HSE06+SOC gives the zinc selenide/Zn0.5Cd0.5S0.8125Se0.1875 heterojunction, strained to ZnSe (001) an electron barrier from the first layer into the second of -0.416 eV, a hole barrier from the first layer into the second of 0.469 eV, a calculated first layer's gap of 2.323 eV and a calculated second layer's gap of 2.376 eV.